We ran r²SCAN on CaLa2Cu9 [R-3m, no. 166] and found that its field gradient Vzz (Ca) is 3.42 ×10²¹ V/m², its field gradient's asymmetry (Ca) is 0.00, its quadrupole coupling size (Ca) is 3.37 MHz, its highest NQR line (Ca) is 0.723 MHz, its field gradient Vzz (La) is -6.56 ×10²¹ V/m² and its field gradient's asymmetry (La) is 0.00.